First-principles data

[B3LYP] In8CrSi7O28 (space group Cm): density = 4.93 g/cm^3, decomposition energy (negative if stable) = 8 meV per atom
[DFT (r2SCAN)] MoTc2B (space group Cmcm), (112) surface: specific surface energy = 3.18 J m⁻²